La3YO6 in R-3 by r2SCAN => net magnetic moment 0.00 μB per formula unit
MnSrH8 in No. 137 by PBE => net magnetic moment 0.00 μB per formula unit
GaNi3Si2 in No. 191 by r2SCAN => net magnetic moment 0.00 μB per formula unit
Ir2LaB2C in No. 139 by r2SCAN => net magnetic moment 0.00 μB per formula unit
YHI in No. 166 by r²SCAN+rVV10 => net magnetic moment 0.00 μB per formula unit
PbGa3Ba2H3 in No. 156 by r2SCAN => net magnetic moment 0.00 μB per formula unit
FeIr4Si2 in R-3m by LDA (remark: another spin order may be lower) => net magnetic moment 3.26 μB per formula unit
In2NiO4 spinel by r2SCAN (remark: another spin order may be lower) => net magnetic moment 2.00 μB per formula unit
Pd5Tb2Ge2 in No. 123 by r2SCAN (remark: 4f moments left out) => net magnetic moment 0.00 μB per formula unit
rubidium auride (RbAu) in No. 131 by r2SCAN (remark: the magnetic order is undecided) => net magnetic moment 0.1 μB per formula unit
NbTcO6 in R3 by vdW-DF-cx => net magnetic moment 0.00 μB per formula unit
Mo2CoPt5 in Amm2 by PBEsol (remark: another spin order may be lower) => net magnetic moment 0.63 μB per formula unit